DFT results

NiBe4O5 (space group Pca21); r2SCAN+U; highest magnetic moment on any atom 1.66 Bohr magnetons; magnetization 0.00 T; energy gain of the FM state over the most stable alternative spin configuration -52 meV per magnetic atom
ZrYGe (space group I4/mmm); GGA-PBEsol; E_form -0.77 eV/atom
C18H14F4I2N4 (space group C2/m); r2SCAN+rVV10; hole effective mass along [001] 2.3 m0; hole effective mass along [010] 5.0 m0
Nb5Ge3 (101) on LiCoO2 (0001); r2SCAN+rVV10 (remark: this method failed a lab check: work of separation); work of separation 1.68 J/m²
MgCdTe2 (space group P3m1), Li on Mg's site, in the growth that favours it most; r2SCAN+rVV10 with HSE06 band edges; formation energy (EF = Eg/2) 0.17 eV
Al2GaC (space group R-3m); MS2; density of states within about 0.2 eV of the Fermi energy 0.113 states/eV per atom
Ba2AlTaO6 (space group R-3m), at 300 K; r²SCAN; lattice contribution to the thermal conductivity 5.0 W m⁻¹ K⁻¹; isotopically pure κph 5.0 W m⁻¹ K⁻¹; lattice contribution to the thermal conductivity with 100 nm grains 3.5 W m⁻¹ K⁻¹; lattice thermal diffusivity 2.1 mm²/s; isochoric heat capacity Cv 2.42 MJ/(m³ K); heat-capacity-weighted anharmonic phonon linewidth as a percentage of frequency 1.9
BiNb3P6O24 (space group R3); r²SCAN; VB1–VB2 splitting 0.65 eV
In4BaSe7 (space group Pc); r²SCAN; cell volume per atom 31.5 Å3/atom
Pb3CrSeTe3 (space group R3m); PBEsol+SOC; net magnetization 0.49 Bohr magnetons per atom
crystalline W3ZrN4 gate electrode on a-HfO2, interfacial oxygen 7 nm⁻²; r2SCAN with HSE06 band edges (remark: a learned potential made the glass; doubtful); hole injection barrier 2.928 eV
beta-silicon carbide, temperature: 300, carriers: electrons, doping: 19; r²SCAN; thermoelectric power factor (PF) anisotropy ratio, best/worst axis, with electron doping optimised for the best axis (AMSET, T = 300 K) 1.0; maximum figure of merit zT under electron doping at 300 K using an assumed lattice thermal conductivity 0.76; deformation potential constant E1 for electrons 3.7 eV; ε∞ used in AMSET 6.5; static dielectric constant used in AMSET 9.8; effective polar-optical-phonon (POP) energy 121 meV